DFT results

At the r2SCAN+D4 level, ZrLiCl3 (P-6) shows a unit cell volume (10 atoms) of 213.1 Å³. According to WC, CdMg2Te3 (Cmc2_1) has a cell volume V of 819.0 Å³ and a number of atoms in the cell of 24. At the PBEsol level, In3Rh4Ti (I4/mmm) shows a volume of the unit cell of 253.1 Å³ and a number of formula units Z of 2. At the r²SCAN level, CsCu2P (I41/amd) shows a volume of the conventional unit cell of 480.0 Å³ and a number of formula units Z of 4.